| Crystal | Symmetry | Case | Theory | Remark | Result |
|---|---|---|---|---|---|
| triclinic C$_{24}$H$_{20}$N$_6$O$_2$ | P$\bar{1}$ | - | r²SCAN+rVV10 | - | shear modulus 7.1 GPa; Young's modulus 18.6 GPa; Poisson ratio 0.31; density 1.51 g/cm³; hydrostatic bulk modulus 14.9 GPa; universal anisotropy index 5.6 |
| monoclinic AuSn$_2$As$_3$ | Cc | - | HSE06 with spin–orbit coupling | - | undoped Seebeck coefficient (third, 300 K) -24 μV/K; undoped Seebeck coefficient (third, 600 K) -63 μV/K; undoped Seebeck coefficient (third, 900 K) -81 μV/K |
| triclinic C$_6$H$_4$BaN$_2$O$_5$ | P$\bar{1}$ | - | r²SCAN+rVV10 | - | electrons per atom (filled shells, N 2p) 2.7; band centre from the valence band top (filled shells, N 2p) -4.88 eV; electrons per atom (filled shells, H 1s) 0.7; band centre from the valence band top (filled shells, H 1s) -5.32 eV |
| orthorhombic PtGeS | Pca2$_1$ | - | DFT (r2SCAN) | - | largest shear thickness coupling k2 0.3 %; largest clamped film e31f 0.29 C/m²; largest harvesting figure 0.4 GPa |
| trigonal Ba$_3$MgFe$_2$O$_9$ | P$\bar{3}$m1 | - | AM05+U | - | largest spin moment on one atom 2.867 μB |
| triclinic C$_{24}$H$_{38}$N$_4$NiO$_4$P$_2$S$_4$ | P$\bar{1}$ | - | r²SCAN+rVV10 | - | gap slope with pressure 0.2 meV/GPa; computed gap slope with log volume 0.00 eV; computed least direct gap slope with log volume -0.02 eV; hydrostatic bulk modulus 9.5 GPa |
| triclinic C$_{13}$H$_{10}$ClNO | P$\bar{1}$ | - | r²SCAN+rVV10 | - | energy above hull 225 meV/atom; cohesive energy 5.21 eV/atom; density 1.51 g/cm³ |
| LaCuZn4 | P-6m2 | - | DFT (r2SCAN) | - | field gradient Vzz (La) 0.78 ×10²¹ V/m²; field gradient's asymmetry (La) 0.00; quadrupole coupling size (La) 3.91 MHz; highest NQR line (La) 0.837 MHz; field gradient Vzz (Cu) -2.76 ×10²¹ V/m²; field gradient's asymmetry (Cu) 0.00 |
| rhombohedral gallium(III) fluoride | R$\bar{3}$m | - | TASK | doubtful | hole mass (harmonic mean over directions) 2.565 m_e |
| rhombohedral YOF(0001) on a zircon-type HfSiO$_4$(100) substrate | - | - | r²SCAN+rVV10 with HSE06 band edges | - | valence offset (film less substrate) 0.70 eV; conduction offset (film less substrate) 0.07 eV |
| tetragonal FeCuZn | I4mm | - | DFT (r2SCAN) | - | magnetisation 0.86 T; spin polarisation at Fermi level -34 % |
| monoclinic LiUBrF$_4$ | C2/m | - | r²SCAN+U | - | sizes of spin moments (with spin-orbit coupling, U) 1.52 μB |
| film of cubic CsPbF$_3$(100) on trigonal La$_2$O$_2$S(0001) | - | - | r²SCAN+rVV10 | - | work of separation 0.62 J/m²; shortest distance across 2.24 Å; interface dipole -0.23 eV |
| cubic indium monophosphide | F$\bar{4}$3m | V$_{In}$–Se$_{P}$ | hybrid DFT (HSE06) | Se_P–v_In(+1) can rearrange into a lower defect; Se_P–v_In can rearrange into a lower defect | transition level above valence band (+1/0) 0.12 eV; transition level below conduction band (+1/0) 1.23 eV |
| orthorhombic Dy$_2$Tl | Pmmn | - | DFT (r2SCAN) | - | formation energy -0.39 eV/atom |
| AgZnF3 | R-3 | - | DFT (r2SCAN) | - | energy above hull 27 meV/atom; cohesive energy 3.40 eV/atom; density 5.56 g/cm³ |